First-principles data

1. zinc-blende gallium phosphide, P-vacancy-assisted migration of P-site As, charge state -1: HSE06 E_mig for 3D diffusion 2.59 eV, highest TS energy among impurity hops 2.37 eV
2. bulk 2H-molybdenum disulfide, Ni hopping between interstitial positions, charge state 0: RPA+ on HSE06's orbitals (remark: The program warned of gap_may_close; this method missed its lab check) migration energy within the (0 0 1) plane 1.06 eV